Simulation summary

r2SCAN meta-GGA gives Ti5Mn3 (P4/mmm) a CIELAB lightness L* of 78, a redness (a*) of 0.00, a CIE b* of 0.00 and a CIELAB chroma C* of 1.
r2SCAN meta-GGA predicts that Sc5MgAu6 (Immm) has a CIELAB lightness L* of 69, a redness (a*) of 9, a CIE b* of 12 and a CIELAB chroma C* of 15.
r2SCAN meta-GGA predicts that Au3Sc5 (P6_3/mcm) has a CIELAB lightness L* of 75, a redness (a*) of 5, a CIE b* of 5 and a CIELAB chroma C* of 7.
r2SCAN+rVV10 predicts that Bi3Te4 (C2/m) has a CIELAB lightness L* of 82, a redness (a*) of -3, a CIE b* of 2 and a CIELAB chroma C* of 3.